First-principles data

BiOSe (space group I4/mmm), (103)-oriented surface, terminated by half a plane of Bi over OSe, from the bulk band edges by r²SCAN → conduction band minimum below the vacuum level 4.50 eV
Sc3IrZn (space group Cmcm) by r²SCAN → volume-specific absorption cross-section σ_abs/V of a small sphere in H₂O (400–700 nm) 21 μm²/μm³, volume-specific absorption cross-section σ_abs/V of a small sphere in H₂O (700–1350 nm) 5.8 μm²/μm³